{"formula": "CrCo3Ni", "sg": "Cm, No. 8", "xc": "GGA-PBEsol", "remark": "doubtful", "magnetization M [μ_B/atom]": 0.59}
{"formula": "RbU(SO4)2", "sg": "P6_3/mmc, No. 194", "xc": "r2SCAN+U", "uranium site moment [μ_B]": 2.61}
{"formula": "GdCo12B6", "sg": "R-3m, No. 166", "xc": "r2SCAN+DMFT at 600 K with a fixed double counting, paramagnetic, from the conductivity under 0.5 eV", "DMFT plasma energy from the partial conductivity sum rule with a cutoff of 0.5 eV [eV]": 4.23}
{"formula": "Cd4Te3Se", "sg": "Pmm2, No. 25", "xc": "r²SCAN", "hole Fröhlich coupling constant": 0.70, "Frohlich parameter (electron)": 0.31}
{"formula": "Zr2Co2Ga", "sg": "Immm", "xc": "r2SCAN + SOC", "m_orb(Co) for M ∥ b [μ_B]": 0.052, "cobalt orbital moment m_orb for S ∥ a [μ_B]": 0.045}
{"formula": "Ba3Ru2IrO9", "sg": "R-3m, No. 166", "xc": "r²SCAN", "11 component of the elastic stiffness tensor in Voigt notation [GPa]": 192, "12 component of the elastic stiffness tensor in Voigt notation [GPa]": 77.3, "13 component of the elastic stiffness tensor in Voigt notation [GPa]": 71.1, "33 component of the elastic stiffness tensor in Voigt notation [GPa]": 201, "44 component of the elastic stiffness tensor in Voigt notation [GPa]": 33.8, "14 component of the elastic stiffness tensor in Voigt notation [GPa]": 1.9}
{"formula": "MgTiPtZn", "sg": "F-43m, No. 216", "xc": "r²SCAN", "volume per atom [Å³/atom]": 15.5}
{"formula": "Y4GaN3", "sg": "P6_3/mmc, No. 194", "xc": "G0W0@r2SCAN", "τ_e at 2 eV (G₀W₀) [fs]": 5.6, "G₀W₀ IMFP for 2 eV electrons [nm]": 2.6, "G₀W₀ IMFP for 5 eV electrons [nm]": 0.8}
{"formula": "Mg5N2Te2", "sg": "Pbam", "xc": "r2SCAN+rVV10", "theoretical band gap [eV]": 2.03}
{"formula": "α-quartz GeO2", "sg": "P3_121, No. 152", "case": "yttrium atom occupying a germanium lattice site paired with a missing oxygen atom", "xc": "r²SCAN", "remark": "Y_Ge can rearrange into a lower defect", "binding energy of the complex ((Y_{Ge}–v_{O})^{+} formed from Y_{Ge}^{-} + v_{O}^{2+}, positive means attraction) [eV]": 2.63}
{"formula": "InP (100) deposited on AlGaAs2 (001) [zincblende (100)], lattice match 4", "xc": "r2SCAN+rVV10", "shortest interatomic distance across the interface [Å]": 2.37}
{"formula": "Cu2CoGa", "sg": "P4/mmm, No. 123", "xc": "r²SCAN", "Ga 4p orbital occupancy per atom": 2.7, "E_F-referenced center of mass of the occupied Ga 4p partial DOS [eV]": -4.35}